First-principles data

Nd2W2O9 (P-1) by PBEsol => unit-cell volume 332.9 Å³, number of formula units Z 2, volume per atom 12.80 Å³
triclinic Ca1 F6 V1 (P-1) by r2SCAN+U => unit cell volume (8 atoms) 120.2 Å³, volume per atom 15.03 Å³
orthorhombic La3 Ni1 Pt3 (Imm2) by r2SCAN => volume of the conventional unit cell 330.0 Å³, number of atoms in the cell 14, volume per atom 23.57 Å³
rhombohedral Au1 Zn3 (R-3m) by PET-OMAD-S (machine-learned potential) => volume of the unit cell (hexagonal axes, Z = 3) 179.6 Å³
tetragonal Ga1 In1 Ni4 Ti2 (P4/mmm) by HSE06 (remark: doubtful: it relaxed to a cell whose proportions differ from the given one's by over 8%) => cell volume V 106.8 Å³, number of formula units Z 1
trigonal Al3 In1 N4 (P3m1) by WC => unit cell volume (8 atoms) 94.23 Å³, volume per atom 11.78 Å³
tetragonal Te2 Zr3 (I4/mmm) by HSE06+D3(BJ) => volume of the unit cell 232.3 Å³, number of formula units Z 2, volume per atom 23.23 Å³
monoclinic Bi4 Ti1 (C2/c) by PET-MAD-S 1.6 (machine-learned potential) => unit cell volume (Z = 4) 580.2 Å³
tetragonal Ca1 Mo2 O4 (I41/amd) by r2SCAN+U => unit cell volume 357.0 Å³, number of formula units Z 4, volume per atom 12.75 Å³
orthorhombic Dy1 Pd1 Sn1 (Pnma) by r2SCAN => unit cell volume (Z = 4) 263.0 Å³, volume per atom 21.92 Å³
monoclinic Cr1 Mo1 O5 S1 (Pm) by PBE+D3(BJ) => unit-cell volume (8 atoms) 137.2 Å³
LiK2BiF6 (R-3) by HISS => unit cell volume (hexagonal axes, 30 atoms) 471.1 Å³
rock-salt PbSe (Fm-3m) by PBE => conventional cell volume (8 atoms) 240.6 Å³
bcc Ta by PBE => cell volume (2 atoms) 36.59 Å³, volume per atom 18.30 Å³
SmPt4Al6 (P-6m2) by r2SCAN => conventional cell volume (11 atoms) 183.8 Å³, volume per atom 16.71 Å³
monoclinic Sc4 Se3 Te3 (Cm) by HSE06+D3 => unit cell volume (20 atoms) 539.8 Å³
monoclinic Al1 Cu2 (C2/m) by SG4 => volume of the unit cell (Z = 4) 149.4 Å³, volume per atom 12.45 Å³
tetragonal Ba1 Mn1 O5 Sr2 (I4/mcm) by r2SCAN+U => cell volume V 554.8 Å³, number of atoms in the cell 36, volume per atom 15.41 Å³
orthorhombic Cd1 Hg3 Mg1 S5 (Imm2) by PET-OMat-S (machine-learned potential) => volume of the conventional unit cell 519.4 Å³, number of formula units Z 2
tetragonal B2 O3 (P41212) by HSE06 => unit-cell volume 256.4 Å³, number of atoms in the cell 20, volume per atom 12.82 Å³
MnCo2In (Fm-3m) by HSE12 (remark: doubtful) => unit cell volume (16 atoms) 252.5 Å³
monoclinic Ge1 Pd1 Se4 (P2/m) by rev-vdW-DF2 => conventional cell volume (6 atoms) 132.9 Å³
Mo (Im-3m) by EAM (force field) => unit cell volume (2 atoms) 31.26 Å³
AlBP2 (P-4m2) by AM05 => unit cell volume (4 atoms) 63.05 Å³